Simulation summary

Compound  Space group  Theory  Daylight through a 10 nm film [%]  Width of hyperbolic range [eV]  Mean interband ε2 from 800 to 2500 nm
SrCaAu2Al2  P-3m1, No. 164  r2SCAN  41  0.23  27